Simulation summary

CdSb₂ (I4₁22, no. 98) by r2SCAN+SOC (remark: The undoped crystal's own electrons and holes change the coefficient by 10 μV/K or more up to 10¹⁸ per cm³ at 300 K, up to 10¹⁹ at 600 K and up to 10²⁰ at 900 K, and the second set's often at heavier doping and lower temperature too. Those values, of which some even have their sign reversed, hang on the gap, and on giving electrons and holes the same relaxation time. r2SCAN usually makes a gap too narrow. HSE06 gives these bands a gap of 0.34 eV) -> thermopower S (undoped, T = 300 K) -76 uV/K, thermopower S (undoped, T = 600 K) -70 uV/K, thermopower S (undoped, T = 900 K) -80 uV/K
Ag₂GeTe₃ (Cmc2₁, no. 36) by r2SCAN+rVV10 -> pressure derivative of the band gap 41.3 meV/GPa, calculated ∂E_g/∂(ln V) -1.90 eV, calculated dE_g^dir/d ln V -1.93 eV, bulk modulus B 46.1 GPa
CsAlF4 (P4/mmm) by HSE06 hybrid DFT -> lowest optical phonon frequency at Γ (imaginary shown as negative) 78.88 cm⁻¹
CsPbVBr6 (C2) by r2SCAN+U+rVV10 -> minimum V–Br interatomic distance 2.56 angstrom, minimum Pb–Br interatomic distance 3.00 angstrom, minimum Cs–Br interatomic distance 3.55 angstrom
PbHgS₂ (P4/mmm, no. 123) by DFT (PBEsol) -> density of states within about 0.2 eV of the Fermi energy 0.227 states/eV per atom, mean Fermi speed 7.211 10⁵ m/s, Voigt–Reuss–Hill shear modulus 25.44 GPa, E_Hill 67.73 GPa, C11 99.58 GPa, C12 59.83 GPa
C₂H₁₀K₄N₂OPbSe₄ (P-1, no. 2) by r2SCAN+rVV10 -> ΔH_f -0.66 eV atom⁻¹
orthorhombic antimony selenide, under uniaxial strain of -2% in the [001] direction by HSE06+D3 -> lowest optical phonon frequency at Γ (imaginary shown as negative) 13.36 cm⁻¹
Sr₂ScSbO₆ (P2₁/c, no. 14) by r2SCAN meta-GGA -> energy above the ground-state hull 0.0 meV per atom, E_coh per atom 5.69 eV atom⁻¹, D_calc 5.58 g/cm³, formation energy per atom including spin-orbit coupling -2.960 eV atom⁻¹ [experiment: Sr2ScSbO6 (tetragonal): density 5.49 g/cm³]
Cu₅AlSi (Cmcm, no. 63) by r2SCAN meta-GGA -> reflectivity at 450 nm 60 %, reflectivity at 550 nm 59 %, reflectivity at 633 nm 66 %, reflectivity at 650 nm 66 %
URu₃B₂ (P6/mmm, no. 191) by r2SCAN meta-GGA -> saturation magnetic polarisation J_s 0.20 T, DOS spin polarization at E_F 39 %
Ti₄Mo₅ (C2/m, no. 12) by r2SCAN meta-GGA -> ħω_p (intraband, unscreened) 3.77 eV, minimum principal-axis bare plasma energy ħω_p,min 3.52 eV, lowest plasmon frequency 10.68 eV, plasmonic figure of merit −ε′/ε″ at 633 nm 0.04, solar absorptance α_s (opaque) 36 %, luminous transmittance of a 10 nm thick film 16 %
CaNi2H6 (P6/mmm) by r2SCAN meta-GGA -> ħω_p (intraband, unscreened) 3.49 eV, plasmonic figure of merit −ε′/ε″ at 633 nm 0.02, solar absorptance α_s (opaque) 62 %, luminous transmittance of a 10 nm thick film 73 %, hyperbolic spectral bandwidth Δ(ħω) 0.00 eV